Computed values

Task: estimate the r²SCAN+rVV10 with HSE06 band edges result for a N(S) center in GeSb₄S₇ (P2₁/m) (2e (0.26, 0.25, 0.46)).
Answer: emission linewidth at 300 K for electron capture by the 0 charge state 0.41 eV